[r²SCAN+rVV10] orthorhombic calcium magnesium phosphide (Ca₂MgP₂) (Pnma) (remark: without LO-TO splitting): highest-frequency Γ mode without LO–TO splitting = 368 1/cm
[DFT (PBEsol)] cubic Mg₂Sn, +1% isotropic strain within the (001) plane: frequency of the lowest Γ-point optical mode (negative values denote imaginary frequencies) = 185.5 1/cm